Within r2SCANh, LiN3 [C2/m] is found to have a unit cell volume of 85.20 Å³, a number of atoms in the cell of 8 and a volume per atom of 10.65 Å³.
Within RPBE, PbTe₃Tl₄ [I4/mcm] is found to have a unit cell volume (Z = 4) of 1168 Å³.
GaInMgO₄ [R3m] was studied in r2SCAN, where its unit cell volume (hexagonal axes) equals 244.7 Å³, its number of atoms in the cell equals 21 and its volume per atom equals 11.65 Å³.
Nb₃Rh [Fm-3m] was studied in r2SCAN, where its unit cell volume (16 atoms) equals 267.4 Å³.